DFT results

Within DFT-PBE, Na4LiB3O6 [Im-3m] is found to have a unit cell volume of 377.4 Å³, a number of formula units Z of 2 and a volume per atom of 13.48 Å³.

Within PET-MAD-S 1.6 (machine-learned potential), Al3As2Sb [I-4m2] is found to have a unit cell volume (12 atoms) of 300.3 Å³ and a volume per atom of 25.03 Å³.

Within r2SCAN+rVV10, Ba2ScVO6 [Fm-3m] is found to have a unit cell volume (Z = 4) of 516.0 Å³ and a volume per atom of 12.90 Å³.

Within optPBE-vdW, Ta12FeOsRu2 [Cm] is found to have a unit cell volume of 541.8 Å³, a number of formula units Z of 2 and a volume per atom of 16.93 Å³.

tetragonal rutile vanadium dioxide was studied in DFT-PBE, where its unit cell volume (Z = 2) equals 59.72 Å³ and its volume per atom equals 9.954 Å³.

Within DFT-HSE06, CsCl-type cobalt monosilicide [Pm-3m] is found to have a unit cell volume (2 atoms) of 21.01 Å³.

TiCuZnAl [F-43m] was studied in HSE03+SOC, where its unit cell volume (16 atoms) equals 228.5 Å³.

CsKCoO3 [P21/m] was studied in r2SCANh, where its unit cell volume equals 239.0 Å³ and its number of atoms in the cell equals 12.

Within DFT-r2SCAN, Ti3CuAl2N [Fd-3m] is found to have a unit cell volume of 1484 Å³, a number of formula units Z of 16 and a volume per atom of 13.25 Å³.

Within rev-vdW-DF2, Ge2SbGaS5 [P3m1] is found to have a unit cell volume (9 atoms) of 186.6 Å³.

Within rev-vdW-DF2, MoReSe4 [P-6m2] is found to have a unit cell volume (Z = 1) of 121.6 Å³.

Within DFT-r2SCAN, filled skutterudite CeFe4P12 [Im-3] is found to have a unit cell volume (Z = 2) of 467.5 Å³.

W2RuPt [Pmm2] was studied in DFT-PBE, where its unit cell volume (Z = 1) equals 60.98 Å³.

Within DFT-r2SCAN, Pm2YSi2 [P4/mbm] is found to have a unit cell volume (10 atoms) of 252.3 Å³.

Within DFT-PBEsol, InAlPAs [R3m] is found to have a unit cell volume (hexagonal axes) of 289.2 Å³, a number of formula units Z of 3 and a volume per atom of 24.10 Å³.

Within DFT-PBEsol, Ta3Al [P63/mmc] is found to have a unit cell volume of 137.3 Å³ and a number of atoms in the cell of 8.